DFT results

CrCo2Ge [P4/mmm], at 2 GPa
functional: MS-B86bl
density of states within about 0.2 eV of the Fermi level: 0.344 states/eV per atom
mean Fermi velocity: 3.287 10⁵ m/s
spin polarisation near the Fermi level: 94.53 %
largest spin moment on one atom: 2.166 μB

tetragonal Mn2VGa [P4/mmm, #123]
functional: r2SCAN + SOC
orbital moments (spins along c, V): -0.021 μB
orbital moments (spins along a, V): -0.021 μB

monoclinic Li2HPO3·H2O [P21/c, #14]
functional: r2SCAN + SOC
valence spin splitting: 0.00 meV
valence spin splitting coefficient α: 0.00 eV Å
conduction spin splitting: 0.00 meV
conduction spin splitting coefficient α: 0.00 eV Å

BaLa2Ag2In2 [R-3m]
functional: DFT-r2SCAN
quadrupole coupling size (In): 77.5 MHz
highest NQR line (In): 12.9 MHz

monoclinic Mg3Cu2Ga4 [C2/m, #12]
functional: DFT-r2SCAN
elastic constant (C11): 104 GPa
elastic constant (C12): 54.8 GPa
elastic constant (C13): 63.5 GPa
elastic constant (C22): 142 GPa
elastic constant (C23): 55.5 GPa
elastic constant (C33): 78.8 GPa

pyrochlore Cd2Re2O7
functional: B3LYP
calculated band gap: 0.97 eV
experiment: band gap = 0 eV (pyrochlore, a metal, no gap)

monoclinic Sr8Ca2Mg [C2/m, #12]
functional: DFT-r2SCAN
mean Bader charge (Sr): 0.51 e
mean Bader charge (Ca): -0.76 e
mean Bader charge (Mg): -1.88 e

tetragonal LaTiSnO6 [I-4, #82]
functional: DFT-r2SCAN
density: 5.463 g/cm³
mean distance to the nearest neighbour: 2.013 Å
lattice constant a: 5.529 Å
lattice constant c: 7.983 Å
mean distance from Ti to its 6 nearest neighbours: 1.945 Å
mean distance from Sn to its 6 nearest neighbours: 2.041 Å

tetragonal NaLiTe [P4/nmm, #129], (100) facet, 11.2 Å thick film
functional: WC
remark: doubtful: it includes the strain energy of another functional's geometry
surface energy: 0.42 J/m2

Sr3YSn6 [R-3c]
functional: DFT-r2SCAN
field gradient Vzz (Sr): -1.14 ×10²¹ V/m²
field gradient's asymmetry (Sr): 0.93
quadrupole coupling size (Sr): 8.43 MHz
highest NQR line (Sr): 1.30 MHz
field gradient Vzz (Y): 0.17 ×10²¹ V/m²
field gradient's asymmetry (Y): 0.00

rhombohedral Y2Pd2Zn15 [R-3m, #166]
functional: DFT-r2SCAN
interband ε2 (0.5 eV): 121
interband ε2 (0.75 eV): 82
interband ε2 (1 eV): 55
interband ε2 (1.25 eV): 32
interband ε2 (1.5 eV): 22
interband ε2 (2 eV): 14

hexagonal Ca4OCl6 [P63mc, #186]
functional: DFT-HSE06
formation energy: -2.66 eV/atom

tetragonal GaAs [P42/mnm, #136]
functional: r2SCAN+rVV10
density: 5.06 g/cm³
experiment: GaAs (cubic, F-43m): density = 5.32 g/cm³ (298 K)

orthorhombic V4Cr3Co [Pmmm, #47]
functional: DFT-r2SCAN
nearest neighbours (V–Cr): 2.49 Å
nearest neighbours (V–Co): 2.52 Å

monoclinic Na2Tl(CO3)(PO4) [P21/m, #11]
functional: DFT-r2SCAN
field gradient Vzz (Na): 0.84 ×10²¹ V/m²
field gradient's asymmetry (Na): 0.78
quadrupole coupling size (Na): 2.12 MHz
highest NQR line (Na): 1.16 MHz
field gradient Vzz (Tl): 7.88 ×10²¹ V/m²
field gradient's asymmetry (Tl): 0.81

monoclinic TaS3 [C2/m, #12], T = 300 K
functional: r2SCAN+rVV10
median speed (heat carriers along the best direction): 2.3 km/s
median lifetime (heat carriers along the best direction): 16 ps

ScNb5C6 [C2/m]
functional: DFT-r2SCAN
elastic constant (C46): 31.1 GPa

orthorhombic Y2FeCu [Amm2, #38]
functional: DFT-r2SCAN
elastic constant (C11): 99.6 GPa
elastic constant (C12): 57.3 GPa
elastic constant (C13): 50.6 GPa
elastic constant (C22): 93.0 GPa
elastic constant (C23): 45.2 GPa
elastic constant (C33): 97.8 GPa

PdPt2Te2 [P-1]
functional: DFT-r2SCAN
states at the Fermi level: 0.39 per eV per atom

ZrFeNi6 [P4/mmm]
functional: HISS
density of states within about 0.2 eV of the Fermi level: 0.294 states/eV per atom
spin polarisation near the Fermi level: 13.77 %
largest spin moment on one atom: 3.660 μB

TaPdTe5 [Cmcm]
functional: r2SCAN+rVV10
formation energy: -0.36 eV/atom

orthorhombic Ca3TeSe2 [Immm, #71], (001) facet
functional: r2SCAN+rVV10
surface ionization energy: 4.68 eV

monoclinic BiIn3S4 [Cc, #9], fluorine replacing sulfur (F_S), 4a site (0.37, 0.22, 0.07), most favorable growth conditions for the defect
functional: r2SCAN+rVV10 with HSE06 band edges
formation energy with Fermi level in mid gap: -0.49 eV

triclinic Ag12Ti5SnS18 [P1, #1]
functional: DFT-HSE06
calculated band gap with spin-orbit coupling: 1.47 eV

cubic ZrIr2Zn [Fm-3m, #225]
functional: DFT-r2SCAN
reflectance (450 nm): 48 %
reflectance (550 nm): 44 %
reflectance (633 nm): 63 %
reflectance (650 nm): 64 %

hexagonal ZnTiN2 [P63/mmc, #194]
functional: DFT-HSE06
calculated band gap: 1.04 eV

triclinic MnFeTi2O6 [P1, #1], T = 300 K
functional: r2SCAN+U
cubic forces at classical thermal displacements percent of harmonic: 16
four phonon percent of heat carrying phonons scattering: 5
tunnelling percent of conductivity: 7

InAlP2(001) contacted by VCoSi
functional: DFT-r2SCAN
interface energy: 1.47 J/m²

Os(0001) coating on ZrO2(101) (tetragonal zirconia type)
functional: r2SCAN+rVV10 with HSE06 band edges
electron barrier: 2.13 eV

Pd5Ag3Au4 [P-4m2], spin-orbit: if heavy
functional: the Boltzmann equation for a metal (on r2SCAN's electron-phonon coupling, with PBEsol's spin-orbit correction)
phonon-limited resistivity at 300 K in r2SCAN, with any correction for spin-orbit coupling: 3.83 μΩ cm
phonon-limited resistivity at 300 K along the best direction in r2SCAN, with any correction for spin-orbit coupling: 3.37 μΩ cm
ratio of the highest to the lowest resistivity by direction in r2SCAN, with any correction for spin-orbit coupling: 1.55
mean free path of electrons at 300 K in r2SCAN, with any correction for spin-orbit coupling: 60.6 nm
Drude lifetime of the electrons at 300 K: 73.4 fs
resistivity at 300 K of a square wire 8 nm wide in r2SCAN, with any correction for spin-orbit coupling: 36.3 μΩ cm

SnS1−xTex (x = 0.1) [Pnma, #62], randomly mixed alloy
functional: DFT-HSE06
gaps to the conduction edge at other points (near k = (0, 0.49, 0.12)): 1.44 eV

trigonal MnIr5Sn6 [P321, #150], widely separated impurity pair
functional: MS2
remark: doubtful: it includes the strain energy of another functional's geometry
interaction energy of the pair (negative for attraction): -0.040 eV